Computed values

We ran r2SCAN+SOC on Al1 Li3 O4 Rb2 (space group No. 72) and found that its hole-band spin splitting is 0.00 meV, its spin-splitting coefficient αVB is 0.00 eV Å, its SOC-induced conduction-band spin splitting is 0.00 meV and its linear spin-splitting coefficient of the conduction band is 0.00 eV Å.

When As1 Cu3 S3 (space group No. 15) is calculated with r2SCAN+SOC, the hole-band spin splitting is 0.00 meV, the spin-splitting coefficient αVB is 0.00 eV Å, the SOC-induced conduction-band spin splitting is 0.00 meV and the linear spin-splitting coefficient of the conduction band is 0.00 eV Å.

When C₁₁H₇N₅ (space group No. 9) is calculated with r2SCAN+SOC, the hole-band spin splitting is 0.00 meV and the SOC-induced conduction-band spin splitting is 0.00 meV.

When N1 Nb3 O7 Sr1 (space group No. 8) is calculated with r2SCAN+SOC, the hole-band spin splitting is 0.00 meV and the SOC-induced conduction-band spin splitting is 8 meV.